Simulation summary

| crystal | method | remark | work of separation [J/m²] |
|---|---|---|---|
| tetragonal Ba2Nb5O9(001)/orthorhombic Zn2SnO4(010) [spinel (110)] interface | r²SCAN+rVV10 | this method failed a lab check: work of separation | 2.18 |